DFT results

BaMgTe2 in Pnma, K_Ba defect / r2SCAN+rVV10 with HSE06 band edges (remark: further charges may be stable) / acceptor level (0/−) above E_v 0.50 eV / acceptor level (0/−) below E_c 1.45 eV
K2Zn(H2P2O7)2·2H2O in P-1, V_O defect, Wyckoff site 2i, x = 0.05, y = 0.21, z = 0.77 / DD-RSH-CAM (remark: further charges may be stable) / transition level (2+/0) above E_v 5.27 eV / transition level (2+/0) below E_c 5.12 eV
zinc bromide in I41/acd, In_Zn defect / HSE06 / donor level (+/0) above E_v 2.91 eV / donor level (+/0) below E_c 1.60 eV / acceptor level (0/−) above E_v 3.21 eV / acceptor level (0/−) below E_c 1.30 eV
AgMg2InTe4 in I-42m, Mg_In defect / r2SCAN+rVV10 with HSE06 band edges / acceptor level (0/−) above E_v 0.15 eV / acceptor level (0/−) below E_c 1.91 eV
Cs3Al2Sb3 in P21/m, Al on Sb's site, site 2e at 0.32 0.25 0.46 / HSE06 / double donor level (2+/+) above E_v 0.33 eV / double donor level (2+/+) below E_c 0.93 eV / donor level (+/0) above E_v 0.44 eV / donor level (+/0) below E_c 0.81 eV / acceptor level (0/−) above E_v 1.09 eV / acceptor level (0/−) below E_c 0.17 eV
Sr7Hf(BO3)6 in R-3, V_B defect / HSE06 / transition level (−/3−) above E_v 3.35 eV / transition level (−/3−) below E_c 2.78 eV
T2-MgAl2C2, V_Al defect / HSE06 / triple acceptor level (2−/3−) above E_v 0.87 eV / triple acceptor level (2−/3−) below E_c 1.62 eV
cubic scandium oxide, Si_Sc-Si_Sc / PBE0 (remark: some electrons of Si_Sc–Si_Sc(-4) may be the host's own) / transition level (2−/4−) above E_v 5.76 eV
HgP2 in P43212, N_P defect, crystallographic site 8b, atomic coordinates (0.02, 0.02, 0.63) / HSE06 (remark: further charges may be stable) / transition level (0/2−) above E_v 1.75 eV / transition level (0/2−) below E_c 0.07 eV
InSbS3 in Pnma, In_i defect / HSE06 / transition level (3+/+) above E_v 1.45 eV / transition level (3+/+) below E_c 0.69 eV
Cd3ZnTe4 in P-43m, Te on Zn's site / HSE06 / double acceptor level (−/2−) above E_v 1.53 eV / double acceptor level (−/2−) below E_c 0.18 eV
Zr3O3N2 in Cmcm, O_i defect / r2SCAN with HSE06 band edges / transition level (0/2−) above E_v 1.75 eV / transition level (0/2−) below E_c 2.33 eV